rhombohedral Ca3YbN (space group R3m, rhombohedral) / r2SCAN meta-GGA / volume per atom: 29.6 A^3/atom
monoclinic K6LaSb3 (space group C2/m, monoclinic) / r²SCAN+rVV10 / volume per atom: 41.2 A^3/atom